{"formula": "Sn8Si4TeSe5S10", "sg": "P1", "xc": "HSE06, on the structure from r2SCAN+rVV10", "electronic permittivity in HSE06": 7.84}
{"formula": "alpha-lithium boron nitride", "xc": "HSE06, on the structure from r2SCAN", "electronic permittivity in HSE06": 3.58}